Computed values

1. InAlRh2 (Fm-3m), 1/1 SL: r2SCAN+rVV10 density of states within about 0.4 eV of the Fermi level 0.432 states/eV per atom
2. Si7C7H (P-3m1): r2SCAN+rVV10 energy of formation -0.29 eV/atom
3. CsOH·3H2O (P21/c): r2SCAN+rVV10 bulk over shear modulus 4.12, longitudinal sound speed 3.16 km/s, transverse sound speed 1.35 km/s, mean sound speed 1.53 km/s, Debye temperature 210 K, minimum lattice thermal conductivity 0.70 W/(m K)
4. K2PbZrTe4 (P2/m): r2SCAN + SOC valence spin splitting 0.00 meV, valence spin splitting coefficient α 0.00 eV Å, conduction spin splitting 0.00 meV, conduction spin splitting coefficient α 0.00 eV Å
5. Be2ZnTe3 (Cc), Cu at the Be position (Cu_Be): r2SCAN, against HSE06's band edges defect's deepest level, from the nearer band edge 0.32 eV, Cu's acceptor level above the valence-band top 0.32 eV
6. Ga2AsSb (Cm), Al at the Ga position (Al_Ga) (site 4 of 8), sublattice concentration 1/24: HSE06 hybrid DFT (remark: doubtful: the cell isn't fully relaxed) calculated gap between filled and empty levels 0.153 eV
7. IrYBa3O6 (R-3c): r2SCAN meta-GGA elastic constant (C11) 172 GPa, elastic constant (C12) 78.3 GPa, elastic constant (C13) 66.6 GPa, elastic constant (C33) 235 GPa, elastic constant (C44) 52.7 GPa, elastic constant (C14) 6.3 GPa
8. Ce2PH4 (R-3m): r2SCAN meta-GGA states at the Fermi level 0.66 per eV per atom
9. ULiCl4 (I41/a): r2SCAN+U energy above hull 16 meV/atom, density 4.38 g/cm³
10. Ga4RhNi3Y2(001) (P-4m2), top layer Ga, then NiRh: r2SCAN meta-GGA work function 4.52 eV
11. PtCoMg4La2 (Amm2): r2SCAN meta-GGA resistivity times mean free path along worst axis 46.4 ×10⁻¹⁶ Ω m², spin polarisation of current 31 %
12. Rh4LaO8 (R-3m): r2SCAN meta-GGA volume 13.7 Å³/atom
13. Re6Ba2S11 (R-3c): r2SCAN meta-GGA mean Bader basin volume (Ba) 26.2 Å³, mean Bader basin volume (Re) 13.4 Å³, mean Bader basin volume (S) 23.9 Å³
14. tungsten sulfoselenide (P-6m2): r2SCAN + SOC (remark: The undoped crystal's own electrons and holes change the coefficient by 10 μV/K or more up to 10¹⁸ per cm³ at 600 K and up to 10¹⁹ at 900 K, and the second set's often at heavier doping and lower temperature too. Those values hang on the gap, and on giving electrons and holes the same relaxation time. r2SCAN usually makes a gap too narrow. HSE06 gives these bands a gap of 0.98 eV) undoped Seebeck coefficient (a, 600 K) -171 μV/K, undoped Seebeck coefficient (a, 900 K) -141 μV/K, undoped Seebeck coefficient (c, 600 K) 756 μV/K, undoped Seebeck coefficient (c, 900 K) 357 μV/K
15. ZnIr3La2As4 (P-4m2): r2SCAN meta-GGA colour CIELAB (L*) 70, colour CIELAB (a*) 3, colour CIELAB (b*) 1, colour CIELAB (C*) 3
16. HfNa2Cs2Se4 (C222), fixed Cs2Ag2HfSe4 cell: r2SCAN meta-GGA mean distance to the nearest neighbour 2.810 Å, mean distance from the Na site to its 4 nearest neighbours 2.738 Å
17. Zr2TiSi2 (P4/mbm): r2SCAN meta-GGA energy of formation -0.90 eV/atom
18. GaLaBaO4 (P212121), T/K = 600: r2SCAN meta-GGA cubic forces at classical thermal displacements percent of harmonic 24, four phonon percent of heat carrying phonons scattering 13, tunnelling percent of conductivity 44
19. In2SmO4Cl (P4/mmm): GGA-PBEsol density of states within about 0.2 eV of the Fermi level 0.593 states/eV per atom, spin polarisation near the Fermi level 88.75 %, largest spin moment on one atom 4.838 μB
20. Ni2AsSe2 (P63/mmc): r2SCAN+rVV10 states at the Fermi level per eV per atom of its element (Ni 3d) 0.46, states at the Fermi level per eV per atom of its element (As 4s) 0.034, states at the Fermi level per eV per atom of its element (As 4p) 0.15, states at the Fermi level per eV per atom of its element (Se 4p) 0.48
21. VCoSi (P63/mmc): DFT-LDA density of states within about 0.4 eV of the Fermi level 1.036 states/eV per atom
22. Y3Ni (Pnma), (001) surface, 9.4 Å film: GGA-PBEsol work function 3.37 eV
23. In2RhY (Cmcm): r2SCAN meta-GGA elastic constant (C44) 46.5 GPa, elastic constant (C55) 71.2 GPa, elastic constant (C66) 21.7 GPa
24. AlCoNb (P-62m): r2SCAN meta-GGA mean Bader charge (Nb) 0.86 e, mean Bader charge (Co) -2.16 e, mean Bader charge (Al) 1.30 e
25. In5Ru4La9 (I4/mmm), dilute P dopant: r2SCAN meta-GGA (remark: it replaces Ru; with a chemical potential of -0.2 eV for the replaced atom) heat of solution from its element -2.37 eV
26. PbZnBa (P63/mmc): r2SCAN meta-GGA mean Bader basin volume (Ba) 30.6 Å³, mean Bader basin volume (Zn) 25.1 Å³, mean Bader basin volume (Pb) 43.4 Å³
27. L12 ScRh3(100)/tetragonal ZrO2(001): r2SCAN+rVV10 with HSE06 band edges (remark: this method failed a lab check: a barrier's change between two metals on one substrate) electron barrier 0.82 eV, hole barrier 4.87 eV
28. RuSc5 (C2/m): PET-MAD-S 1.6 (machine-learned potential) (remark: without LO-TO splitting) top optical phonon 276 cm-1
29. Sr2SiGeO6 (P4/mmm), 1/1 SL: SCAN hole mass (harmonic mean over directions) 0.941 m_e, median energy of the optical transitions 11.26 eV
30. alpha-tantalum oxyphosphate: r2SCAN meta-GGA mean Bader charge (Ta) 3.11 e, mean Bader charge (P) 3.94 e, mean Bader charge (O) -1.41 e
31. Zn3MgY4 (Pmmm): r2SCAN meta-GGA elastic constant (C11) 89.3 GPa, elastic constant (C12) 42.9 GPa, elastic constant (C13) 46.7 GPa, elastic constant (C22) 110 GPa, elastic constant (C23) 17.6 GPa, elastic constant (C33) 112 GPa
32. Al2RhFe (I4/mmm): r2SCAN meta-GGA energy of formation -0.68 eV/atom